Computed values

LiS2Sb (Pnma, no. 62) by r2SCAN+D4 => calculated band-gap energy 1.95 eV
Rb4PI (R-3m) by hybrid DFT (HSE06) => calculated band-gap energy 0.33 eV
GaPTa4 (P4/mcc, no. 124) by DFT (r2SCAN) => N(E_F) including spin-orbit coupling 0.37 per eV per atom
FeMn3S6 (R-3, no. 148) by DFT (r2SCAN) => heat of formation -0.80 eV/atom